Simulation summary

Q: What does DFT (r2SCAN) give for AuGaNSr2 (P21/m, no. 11)?
A: The energy above hull is 51 meV/atom, the cohesive energy is 3.65 eV/atom, the states at Fermi level is 0.60 per eV per atom, the unenhanced Sommerfeld coefficient is 7.05 mJ/(mol K²), the density is 6.42 g/cm³ and the formation energy with spin-orbit coupling is -0.731 eV/atom.

Q: What does DFT (r2SCAN) give for CuMgRh14 (P4/mmm, no. 123)?
A: The energy above hull is 45 meV/atom, the cohesive energy is 5.14 eV/atom, the states at Fermi level is 1.32 per eV per atom, the unenhanced Sommerfeld coefficient is 49.9 mJ/(mol K²) and the density is 11.55 g/cm³.